| Crystal | Space group | Case | Theory | Maximum S²σ/τ at 300 K [×10¹⁰ W/(m K² s)] | Maximum S²σ/τ at 600 K [×10¹⁰ W/(m K² s)] | Maximum S²σ/τ at 900 K [×10¹⁰ W/(m K² s)] |
|---|---|---|---|---|---|---|
| K2TiS3 | C2/c | holes | r2SCAN + SOC | 14 | 31 | 45 |